| formula | space group | system | method | remark | result |
|---|---|---|---|---|---|
| CdZnSe2 | I-42d | Zn vacancy | r2SCAN+rVV10 with HSE06 band edges | further charges may be stable | zero phonon line (electron capture at charge -1) 1.02 eV; relaxation energy (electron capture at charge -1) 0.39 eV; mean phonon energy (electron capture at charge -1) 15 meV; lower bound on the Huang Rhys factor (electron capture at charge -1) 26.2; classical barrier to nonradiative capture (electron capture at charge -1) 0.25 eV; emission peak if radiative (electron capture at charge -1) 0.63 eV |
| TmCu3I6 | P-31m | - | r2SCANh | 4f levels left out | calculated band gap 2.42 eV |
| Y₄Co₂InGe₄(1 0 0) | C2/m, monoclinic | top layer a half-occupied layer of In, then Ge | r2SCAN meta-GGA | - | outer atoms move out from slab middle (In) -0.13 Å |
| K₂NaCo(CN)₆ | P2₁/c, monoclinic | - | HSE06 hybrid DFT | - | calculated band gap 6.86 eV |
| 24R-SiC | R3m | Al on C's site, site 3a at 0 0 0.24, in the growth that favours it most | r2SCAN with HSE06 band edges | further charges may be stable | formation energy with Fermi level in mid gap 7.18 eV |
| BP₀.₁₀₈As₀.₈₉₂ | F4̄3m, cubic | random solid solution | r2SCAN meta-GGA | - | volume 13.4 Å³ per atom |
| In2Al2P3Sb | R3m | - | DFT (PBEsol) | - | lowest optical phonon at the zone centre (negative if imaginary) 40.96 cm⁻¹ |
| Mg₂Fe₃As | R3̄m, rhombohedral | - | r2SCAN meta-GGA | - | field gradient Vzz (As) -7.18 ×10²¹ V/m²; field gradient's asymmetry (As) 0.00; quadrupole coupling size (As) 54.0 MHz; highest NQR line (As) 27.0 MHz |